CuI4Li2 (space group P-42m) was studied in r²SCAN+rVV10, where its distance to the next valence band of its spin equals 0.00 eV. Cu3GeO10P2 (space group P2_1/m) was studied in r2SCAN, where its distance to the next valence band of its spin equals 0.00 eV. Ba3Np2O7 (space group I4/mmm) was studied in r2SCAN, where its distance to the next valence band of its spin equals 0.10 eV. Within r²SCAN+rVV10, NiPS3 (nickel phosphorus trisulfide) (space group R-3) is found to have a distance to the next valence band of its spin of 0.01 eV. Within r²SCAN+rVV10, KCuTcCl6 (space group P-31c) is found to have a distance to the next valence band of its spin of 0.00 eV. PuRb2S6Tb2 (space group C2/m) was studied in r²SCAN+rVV10, where its distance to the next valence band of its spin equals 0.25 eV. Within r²SCAN+U, AcCrO3 (space group Pm-3m) is found to have a distance to the next valence band of its spin of 0.00 eV. CmB3O6 (space group C2/c) was studied in r2SCAN, where its distance to the next valence band of its spin equals 0.20 eV. BrCl8K2 (space group P-1) was studied in r²SCAN+rVV10, where its distance to the next valence band of its spin equals 0.01 eV. Ge2MgMnO6 (space group C2/c) was studied in r²SCAN+U, where its distance to the next valence band of its spin equals 0.00 eV. Within r²SCAN+U, Ba2F9KNi2 (space group R3m) is found to have a distance to the next valence band of its spin of 0.00 eV and a distance to the valence top of the other spin of 0.08 eV. Within r2SCAN, AcO6PdRu (space group P-31c) is found to have a distance to the next valence band of its spin of 0.08 eV.